Calculated properties

PET-OMAD-S (machine-learned potential) predicts that Mg<sub>2</sub>NaAlTe<sub>4</sub> (space group #121) has a unit cell volume of 537.7 Å³ and a number of formula units Z of 2.

HSE06 hybrid DFT gives Cd<sub>2</sub>As<sub>3</sub>I (space group #15) a unit-cell volume (24 atoms) of 655.9 Å³.

PET-OMAD-S (machine-learned potential) predicts that In<sub>5</sub>PAs<sub>4</sub> (space group #160) has a conventional cell volume (hexagonal axes) of 830.1 Å³, a number of formula units Z of 3 and a volume per atom of 27.67 Å³.

DFT (PBE) gives SnGe6Pb (space group P3m1) a volume of the conventional unit cell (Z = 1) of 223.2 Å³.

rMS-RPBEl gives Ag<sub>2</sub>GeSiS<sub>4</sub> (space group #42) a cell volume of 706.9 Å³, a number of formula units Z of 4 and a volume per atom of 22.09 Å³.

DFT (PBEsol) predicts that Sr<sub>2</sub>Ca<sub>2</sub>Mg<sub>2</sub>P<sub>2</sub>BiSb (space group #8) has a cell volume of 563.4 Å³ and a number of atoms in the cell of 20.

MACE-MPA-0 (machine-learned potential) gives SrSnP (space group #129) a unit cell volume of 173.2 Å³ and a number of formula units Z of 2.

GFN1-xTB (tight binding) gives hexagonal diamond Si (space group #194) a unit cell volume of 88.11 Å³ and a number of atoms in the cell of 4.

r2SCAN meta-GGA predicts that Ba2ZnBi2 (space group Ibam) has a volume of the unit cell (20 atoms) of 759.7 Å³.

DFT (PBEsol) predicts that Ba<sub>2</sub>SbSnP (space group #11) has a unit cell volume (10 atoms) of 364.6 Å³.

r2SCAN meta-GGA gives MgZnGe<sub>2</sub>P<sub>4</sub> (space group #82) a volume of the conventional unit cell of 336.0 Å³ and a number of formula units Z of 2.

r2SCAN+rVV10 predicts that Ca<sub>2</sub>AlO<sub>3</sub>Cl (space group #129) has a unit cell volume (Z = 2) of 188.3 Å³.

r2SCAN meta-GGA predicts that YRh<sub>2</sub>Si<sub>2</sub> (space group #139) has a conventional cell volume of 162.5 Å³ and a number of atoms in the cell of 10.

r2SCAN meta-GGA predicts that Eu<sub>3</sub>SnSeTe<sub>3</sub> (space group #160) has a conventional cell volume (hexagonal axes, Z = 3) of 800.2 Å³.

r2SCAN+U predicts that Cs<sub>2</sub>FeScO<sub>4</sub> (space group #7) has a volume of the conventional unit cell (Z = 2) of 321.4 Å³ and a volume per atom of 20.09 Å³.

r2SCAN+U+rVV10 predicts that Ag<sub>3</sub>MoCl<sub>8</sub> (space group #21) has a conventional cell volume of 578.6 Å³, a number of formula units Z of 2 and a volume per atom of 24.11 Å³.

r2SCAN+rVV10 gives rhombohedral CaUO<sub>4</sub> a cell volume V (hexagonal axes, 18 atoms) of 226.6 Å³.

r2SCAN meta-GGA predicts that CsP<sub>2</sub>IO<sub>8</sub> (space group #12) has a volume of the unit cell (24 atoms) of 397.4 Å³ and a volume per atom of 16.56 Å³.

DFT (PBEsol) gives MoPt<sub>2</sub>Al (space group #123) a cell volume V of 58.20 Å³, a number of formula units Z of 1 and a volume per atom of 14.55 Å³.

r2SCAN meta-GGA predicts that GaGe3N5 (space group P21) has a volume of the conventional unit cell of 221.4 Å³ and a number of formula units Z of 2.

HSE06 hybrid DFT gives PbMgZn2Se2Te2 (space group Cm) a unit-cell volume (16 atoms) of 441.4 Å³.

DFT-LDA predicts that YNi<sub>2</sub>B<sub>2</sub>C (space group #139) has a unit-cell volume (Z = 2) of 122.6 Å³ and a volume per atom of 10.22 Å³.

r2SCAN meta-GGA gives Ta<sub>6</sub>PdSn (space group #143) a volume of the conventional unit cell of 429.2 Å³, a number of atoms in the cell of 24 and a volume per atom of 17.88 Å³.

MACE-MPA-0 (machine-learned potential) predicts that NiAu<sub>2</sub>CdZn<sub>4</sub> (space group #166) has a unit-cell volume (hexagonal axes) of 374.9 Å³ and a number of formula units Z of 3.